First-principles data

r2SCAN+rVV10 run on MgZnTeSe (I212121), neutral Te vacancy finished: ΔM_tot per vacancy = 0.00 Bohr magnetons
r2SCAN run on Mg2CoSn (P63/mmc), +1% uniaxial strain along [11-20] finished: length of lattice vector a = 4.389 Å, c lattice constant = 8.642 Å, mass density = 5.176 g/cm³, average nearest-neighbor distance ⟨dNN⟩ = 2.677 Å, minimum distance from Co to its nearest neighbors = 2.533 Å, longest Co–neighbour distance in the first coordination sphere = 2.968 Å